Calculated properties

When SnGaKSe4 (γ, cubic, Pa-3) is measured, the band gap is 2.1 eV. G0W0@PBE gives orthorhombic SnGaKSe4 (I222) (geometry from r2SCAN plus rVV10 nonlocal correlation) a theoretical Eg^dir of 3.07 eV.